Simulation summary

Compound	Space group	Method	Remark	Result
Zn2PCl	P3m1	MACE-MPA-0+D3(BJ) (machine-learned potential)	-	cell volume V 89.04 Å³; number of formula units Z 1
CuLaSrSi3	Fmmm	r2SCAN meta-GGA	-	cell volume V 1051 Å³; number of formula units Z 8
LiClO4	Pnma	r²SCAN0	-	cell volume V 277.7 Å³; number of atoms in the cell 24
V12Ge3Si	Pmmm	r2SCAN meta-GGA	-	cell volume V 210.4 Å³; number of formula units Z 1; volume per atom 13.15 Å³
TaCO4	Cmmm	r²SCAN+rVV10	-	cell volume V (Z = 4) 372.0 Å³
ZnCd3S2Te2	Pmm2	Stillinger-Weber (force field)	-	cell volume V 221.8 Å³; number of formula units Z 1; volume per atom 27.72 Å³
CrHf2B2	P4/mbm	r2SCAN meta-GGA	-	cell volume V (10 atoms) 127.5 Å³
LiGaS2	R3m	DFT (PBEsol)	-	cell volume V (hexagonal axes) 239.7 Å³; number of formula units Z 3
AgGdMg	P-62m	r2SCAN meta-GGA	not the ground state; doubtful: it relaxed to a cell whose proportions differ from the given one's by over 8%	cell volume V 215.3 Å³; number of formula units Z 3; volume per atom 23.92 Å³
In2Ag3Ni3	Pm	PET-OMat-S (machine-learned potential)	-	cell volume V 126.7 Å³; number of atoms in the cell 8
Mg3CdGe8	R-3m	HSE06 hybrid DFT	-	cell volume V (hexagonal axes) 771.7 Å³; number of formula units Z 3
PtCo2Si2	P4/mbm	MACE-MPA-0 (machine-learned potential)	-	cell volume V (Z = 2) 118.7 Å³
Co2LiSi	Fm-3m	WC	-	cell volume V 158.3 Å³; number of atoms in the cell 16
GeSi2N4	Pm	GFN1-xTB (tight binding)	-	cell volume V 165.2 Å³; number of formula units Z 2
CuAuTiHf	P4mm	DFT (PBEsol)	-	cell volume V 65.41 Å³; number of atoms in the cell 4; volume per atom 16.35 Å³
Hg3AgLa2	P6/mmm	r2SCAN meta-GGA	-	cell volume V (Z = 2) 311.5 Å³; volume per atom 25.96 Å³